[optB88-vdW] TiRu3Al2 (P-3m1, no. 164): unit-cell volume (Z = 1) = 84.47 Å³
[r2SCAN] SrAgNbO4 (Cmc21): unit cell volume (Z = 4) = 388.9 Å³
[vdW-DF-C09] Zr3Zn (I4/mmm, no. 139): cell volume = 157.8 Å³, number of atoms in the cell = 8, volume per atom = 19.72 Å³
[r2SCAN+U] Mn2ZrTaO8 (Cmmm, no. 65): cell volume V (Z = 2) = 266.6 Å³
[PBE] cubic LaFeO3 (Pm-3m, no. 221): unit cell volume = 58.42 Å³, number of atoms in the cell = 5
[r2SCAN+rVV10] RuXeF7 (P21/c, no. 14): unit cell volume (36 atoms) = 586.8 Å³, volume per atom = 16.30 Å³
[HSE06+D3] Cs2Hg6S7 (P42nm, no. 102): unit cell volume (30 atoms) = 796.8 Å³
[r2SCAN] BaBeSiO4 (Cm, no. 8): conventional cell volume = 191.4 Å³, number of formula units Z = 2